Calculated properties

We ran r²SCAN with HSE06 band edges on O on F's site in TmMoO4F in C2/m (remark: 4f levels left out) and found that its transition level ε(0/−1) measured from the VBM is 2.93 eV and its transition level ε(0/−1) measured down from the CBM is 2.29 eV.